Simulation summary

When TiIrGe (space group F-43m) is calculated with HISS+SOC, the density of states within about 0.2 eV of the Fermi level is 0.945 states/eV per atom and the mean Fermi velocity is 2.813 10⁵ m/s.
We ran MS-PBEl on NaIr2 (space group Fd-3m) (on the lattice of NaPt2) and found that its density of states within about 0.2 eV of the Fermi level is 1.816 states/eV per atom.
When tetragonal CaRhNiGe2 (space group I-4m2, tetragonal) is calculated with HSE06, the density of states within about 0.2 eV of the Fermi level is 0.423 states/eV per atom.
When cubic IrGe (space group F-43m, cubic) is calculated with vdW-DF2, the density of states within about 0.2 eV of the Fermi level is 0.523 states/eV per atom, the mean Fermi velocity is 6.800 10⁵ m/s, the shear modulus (Hill average) is 16.44 GPa, the Young's modulus (Hill average) is 46.68 GPa, the energy relative to the Pnma structure is 149.7 meV/atom and the Poisson's ratio (Hill average) is 0.419.
When tetragonal Y2TiCoSi2 (space group P-4m2, tetragonal) is calculated with WC, the density of states within about 0.2 eV of the Fermi level is 1.259 states/eV per atom and the largest spin moment on one atom is 0.000 μB.
We ran LDA on hexagonal Mn3Al (space group P63/mmc, hexagonal) (in the unit cell of Mn3Ga) and found that its density of states within about 0.2 eV of the Fermi level is 1.478 states/eV per atom, its spin polarisation near the Fermi level is 13.55 % and its largest spin moment on one atom is 0.460 μB.
We ran LDA on trigonal TiMoSSe3 (space group P3m1, trigonal) (under biaxial strain of -0.8% in the (0001) plane) and found that its density of states within about 0.2 eV of the Fermi level is 0.280 states/eV per atom, its energy relative to the unstrained cell is 1.552 meV/atom and its mean in-plane stress, positive in tension is -1.704 GPa.
When hexagonal CaIrAs (space group P-6m2, hexagonal) is calculated with LDA, the density of states within about 0.2 eV of the Fermi level is 0.635 states/eV per atom and the mean Fermi velocity is 5.118 10⁵ m/s.
We ran PBEsol on monoclinic Cr2W5 (space group C2/m, monoclinic) (under biaxial strain of -2.4% in the (010) plane) and found that its density of states within about 0.2 eV of the Fermi level is 0.578 states/eV per atom, its energy relative to the unstrained cell is 32.20 meV/atom and its mean in-plane stress, positive in tension is -14.71 GPa.
We ran PBEsol on tetragonal CaVNiAs2 (space group I-4m2, tetragonal) (in the unit cell of SrVNiAs2) and found that its density of states within about 0.2 eV of the Fermi level is 0.559 states/eV per atom, its spin polarisation near the Fermi level is 59.84 % and its largest spin moment on one atom is 1.055 μB.
When Rb2NaMgF6 (space group Fm-3m) is calculated with r2SCAN (remark: doubtful: the average over energy may be far from the value at the Fermi level itself, and can even change the other way), the density of states within about 0.2 eV of the Fermi level is 1.606 states/eV per atom.
When Nb2Pt (space group I4/mcm) is calculated with HSE06, the density of states within about 0.2 eV of the Fermi level is 0.632 states/eV per atom.